We ran r2SCAN on NbPd5Zn4 (P4/mmm) and found that its niobium electric field gradient (V_zz) is -1.17 ×10²¹ V/m², its Nb-site field-gradient asymmetry parameter is 0.00, its modulus of the niobium nuclear quadrupole coupling e²Qq/h is 9.08 MHz and its highest zero-field quadrupole resonance frequency of the Nb nuclei is 1.51 MHz.